First-principles data

Calculations on H3CO–Si–CH2–Si–H dimers with VASP (PBE, half hole) yield a Si(2p) core-electron binding energy shift at the left atom of 1.21 eV and a Si 2p core-level shift of the right atom of 0.47 eV.